Calculated properties

formula	symmetry	theory	remark	total magnetic moment [μB/formula unit]
BaPdS	P63/mmc	r²SCAN	-	0.00
Cu(NO3)2	I41/a	r2SCAN+U	the magnetic order is undecided	1.00
Ca3Fe2O5	Imm2	r2SCAN+U	-	0.00
RbK3Mn2F12	P-4m2	r²SCAN	other calculations of this phase find no net moment	5.99
Ti2IrO5	C2/m	r²SCAN	another spin order may be lower	1.00
Cs2Co3ZrF12	R-3m	PBE+U	another spin order may be lower	3.01
Mn2CoFe	P4/mmm	TPSS	other calculations of this phase find no net moment	7.09
MoCrO4	Cmmm	PBEsol	-	0.01
RbNbO3	Pbcm	r²SCAN	-	0.00
Ba2BiInO6	Fm-3m	r²SCAN	-	0.00
Y3Co3Si7	Amm2	r²SCAN	-	0.00
RbKSn4	Imm2	r²SCAN	-	0.00
CoPtCu4	R-3m	PBEsol	another spin order may be lower	1.71
SnSb3	P-4m2	r²SCAN	-	0.00
Ni9PdAl2	P4/mmm	r²SCAN	-	4.26
SrBi2O6	P-31m	HSE06	-	0.00
Hf2IrAuGe2	P21/m	r²SCAN	-	0.00
Nb4CoSi	P4/mcc	PBE	-	0.00
CoAg2Al5	P-3m1	vdW-DF-cx	another spin order may be lower	0.55
CaRhCoP2	I-4m2	PBEsol	other calculations of this phase find no net moment	0.54
TiCo2Sn	P4/mmm	PBEsol+SOC	other calculations of this phase find no net moment	1.57
InPO4	P21/c	r2SCAN+rVV10	-	0.00
LaFeSb2	P4/nmm	PBE	-	0.00
TaNbTe4	P1	r2SCAN+rVV10	-	0.00